Au₄Rb₅ (P2₁/c) by r2SCAN meta-GGA => cell volume V 696.4 Å³, number of formula units Z 2
Ca2RhPt3 (R-3m) by r2SCAN meta-GGA => cell volume V (hexagonal axes, 18 atoms) 330.1 Å³, volume per atom 18.34 Å³